Q: What does r²SCAN+U give for Mn7F16 (space group R-3)?
A: The bulk modulus B is 70 GPa.

Task: estimate the r²SCAN+rVV10 result for Sn2TeSe (space group Pmc21).
Answer: bulk modulus B 28 GPa

Task: estimate the r2SCAN result for BrCa2H3 (space group P-3m1).
Answer: bulk modulus B 45 GPa

Q: What does r²SCAN+U give for F11OV4 (space group P1)?
A: The bulk modulus B is 30 GPa.

Q: What does r2SCAN give for Cu2Ni3Pt2 (space group C2/m)?
A: The bulk modulus B is 200 GPa.

Task: estimate the MACE-MPA-0 (machine-learned potential) result for Sn3Se2Te (space group P21/m).
Answer: bulk modulus B 41 GPa

Q: What does r2SCAN give for FNa5O16Pr4Si4 (space group I-4)?
A: The bulk modulus B is 96 GPa.

Task: estimate the r2SCAN result for Nd4S12Si3 (space group R3c).
Answer: bulk modulus B 60 GPa

Task: estimate the r2SCAN result for GaIr4Mn3 (space group P-6m2).
Answer: bulk modulus B 216 GPa

Q: What does r²SCAN+rVV10 give for GaNiS2 (space group I2_12_12_1)?
A: The bulk modulus B is 92 GPa.

Task: estimate the r2SCAN result for GaTi2V (space group P4/mmm).
Answer: bulk modulus B 130 GPa

Q: What does r2SCAN give for Rh3VZn2 (space group P4/mmm)?
A: The bulk modulus B is 210 GPa.